DFT results

LaRhIn (P-62m) by r2SCAN → 298 K rms displacement ⟨u_c²⟩^(1/2) of lanthanum atoms 0.102 angstrom, r.m.s. amplitude of thermal vibration of La transverse to the c-axis at T = 298 K 0.106 angstrom, 298 K rms displacement ⟨u_c²⟩^(1/2) of rhodium atoms 0.118 angstrom, r.m.s. amplitude of thermal vibration of Rh transverse to the c-axis at T = 298 K 0.121 angstrom, 298 K rms displacement ⟨u_c²⟩^(1/2) of indium atoms 0.103 angstrom, r.m.s. amplitude of thermal vibration of In transverse to the c-axis at T = 298 K 0.102 angstrom
a-Al2O3–crystalline Al3Re interface, with 2 interfacial O atoms per nm² by r2SCAN with HSE06 band edges (remark: a learned potential made the glass; doubtful) → Schottky barrier height for holes 4.739 eV
CaCu(CO3)2 (P-1, #2) by r2SCAN+U → modulus of the copper nuclear quadrupole coupling e²Qq/h 100 MHz, position of the highest-frequency peak in the copper NQR spectrum 50.1 MHz, principal component of the electric field gradient at the carbon site 2.95 ×10²¹ V/m², C quadrupolar asymmetry parameter ηQ 0.27
La4Sb2Te (I-42d, #122) by r2SCAN+rVV10 → number of 5p electrons per antimony atom in filled states 3.6, occupied Sb 5p band center relative to the Fermi level -2.52 eV, number of 5s electrons per tellurium atom in filled states 1.6, occupied Te 5s band center relative to the Fermi level -12.02 eV, number of 5p electrons per tellurium atom in filled states 4.3, occupied Te 5p band center relative to the Fermi level -3.91 eV
CaAu2AgZn2 (P-3m1, #164) by LDA → wavenumber of the lowest-lying optical phonon at the Brillouin zone centre (negative if imaginary) 67.73 cm⁻¹
Ba2Au4Ga3Al (P-4m2, #115) by r2SCAN → imaginary part of the dielectric constant due to interband transitions at 0.5 eV 64, imaginary part of the dielectric constant due to interband transitions at 0.75 eV 39, imaginary part of the dielectric constant due to interband transitions at 1 eV 30, imaginary part of the dielectric constant due to interband transitions at 1.25 eV 29, imaginary part of the dielectric constant due to interband transitions at 1.5 eV 23, imaginary part of the dielectric constant due to interband transitions at 2 eV 22
Ti2WAl (P4/mmm) by PBEsol+DMFT → max. long-lived d moment (PM state) 0.076 Bohr magnetons, max. d-shell μ_inst 1.613 Bohr magnetons, quasiparticle mass renormalization 1.093
glassy Ge24.5Si5.1Bi4.4O65.9 by r2SCAN+rVV10 (remark: a learned potential made the glass; the cells have voids; this method failed its lab check; its conductivities tend to be low) → AF thermal conductivity at 300 K 0.490 W/m·K, thermal diffusivity at 300 K 0.271 mm²/s
BaAg4O3 (Pbcm) by r2SCAN → volume per atom 18.1 Å³/atom
Ba3Y2P4 (C2/m) by r2SCAN → net spin moment 0.00 μB per atom
CoVWN4 (P-4m2, #115) by r2SCAN → calculated band gap 0.00 eV
TaSi (Pnma) by LDA → N(E) within ~0.4 eV of EF 0.533 states/eV per atom
C7H5F2NO (P2_1, #4) by r2SCAN+rVV10 → valence-band separation Ev1 − Ev2 0.00 eV
HfAs8O18 (C2/c, #15), S_O defect, site 8f at 0.2 0.44 0.56 by r2SCAN with HSE06 band edges (remark: further charges may be stable) → (0/+) CTL above the VBM 1.10 eV, (0/+) CTL below the CBM 4.04 eV
TlAlVF6 (Imma, #74) by r2SCAN+U shifted to the HSE06 gap → calculated blueshift of the absorption onset from the bandgap 0.09 eV, energy at which direct absorption first reaches 10 per micrometre 7.23 eV, α_dir(589 nm) 0.00 per μm, maximum theoretical PV efficiency for a 0.5-micrometer-thick absorber (direct absorption only) 7.2 %
YHfAg6 (Pmm2, #25) by r2SCAN → 450 nm reflectance 45 %, 550 nm reflectance 54 %, 633 nm reflectance 56 %, 650 nm reflectance 56 %
2H-copper aluminum dioxide by r2SCAN → calculated lowest direct bandgap 2.82 eV
ordered Mg0.5Zn0.5Ga3 (P4/mmm, #123) by r2SCAN → ρλ product along the least favorable axis 15.6 ×10⁻¹⁶ Ω m²
In3Al2N2As3 (R3m), -1.2% biaxial strain in the (0001) plane by PBEsol → volume per atom 20.2 Å³/atom
PdPtZn4 (C2/m, #12) by r2SCAN → stiffness coefficient c46 0.3 GPa
ScZrP2 (P4/mmm, #123) by HSE06 → N(E) within ~0.2 eV of EF 0.259 states/eV per atom, average electron speed at the Fermi level 9.112 10⁵ m/s
WFe2B (Cmcm, #63) by r2SCAN → principal component of the electric field gradient at the tungsten site 14.6 ×10²¹ V/m², W quadrupolar asymmetry parameter ηQ 0.85, principal component of the electric field gradient at the iron site 1.16 ×10²¹ V/m², Fe quadrupolar asymmetry parameter ηQ 0.47, principal component of the electric field gradient at the boron site 0.04 ×10²¹ V/m²
epsilon-Ti2N (P42/mnm) by r2SCAN → shear elastic modulus 123 GPa, modulus of elasticity in tension 310 GPa
C5H9NO (P2_1/c, #14) by r2SCAN+rVV10 → electron density-of-states effective mass 3.0 m_e, Nc at 300 K 1.3e+20 cm⁻³, spacing of the two lowest CBs 0.00 eV, hole effective mass mh* 4.8 m_e, density of states effective mass of holes 6.1 m_e, VB effective density of states at 300 K 3.8e+20 cm⁻³
SrHfO3(010)/Bi2OS2(001) interface by r2SCAN+rVV10 → work per unit area to separate the interface into two free surfaces 1.25 J/m2, shortest nearest-neighbor distance across the interface 2.73 angstrom, interface dipole barrier -0.406 eV
Ag2In2TeSe3 (C2, #5), H_i defect by HSE06 → (0/+) CTL above the VBM 0.92 eV, (0/+) CTL below the CBM 0.01 eV
NbMn2Ga5 (P4/mmm, #123), double counting: fixed, bands: r2scan, kelvin: 600 by r2SCAN+DMFT at 600 K with a fixed double counting, paramagnetic → DMFT gap in the paramagnetic phase 0.0 eV, maximum persistent local magnetic moment along one axis in the paramagnetic state (DMFT) 3.26 Bohr magnetons, largest unscreened (instantaneous) local moment along one axis within DMFT 3.47 Bohr magnetons
glassy antimony-tellurium-selenium-sulfur (39 at.% Sb, 14 at.% Te, 28 at.% Se and 19 at.% S) by r2SCAN+rVV10 (remark: a learned potential made the glass) → mass per unit volume 5.07 g/cm³
BaIn8 (I4/mmm, #139) by r2SCAN → principal component of the electric field gradient at the barium site -0.35 ×10²¹ V/m², Ba quadrupolar asymmetry parameter ηQ 0.00, modulus of the barium nuclear quadrupole coupling e²Qq/h 2.02 MHz, position of the highest-frequency peak in the barium NQR spectrum 1.01 MHz
LaScO3/Na0.5K0.5NbO3 on CaZrO3(001) by a dielectric-dependent hybrid+SOC → valence band offset ΔEv (positive if lower in Na0.5K0.5NbO3) -0.180 eV, calculated band gap of LaScO3 6.189 eV, calculated band gap of Na0.5K0.5NbO3 2.925 eV
V5Cr5P6 (Amm2, #38) by r2SCAN → dNN(V–P) 2.32 angstrom, dNN(Cr–P) 2.33 angstrom, nearest-neighbour spacing d(Cr–Cr) 2.39 angstrom
Pd2B(101)/MgO(100) interface, lattice match 2 by r2SCAN+rVV10 (remark: this method failed a lab check: work of separation) → work per unit area to separate the interface into two free surfaces 0.896 J/m2